| formula | symmetry | method | reflectance at 450 nm [%] | reflectance at 550 nm [%] | reflectance at 633 nm [%] | reflectance at 650 nm [%] |
|---|---|---|---|---|---|---|
| MgInTe₂ | R-3m | r2SCAN+rVV10 | 33 | 40 | 46 | 45 |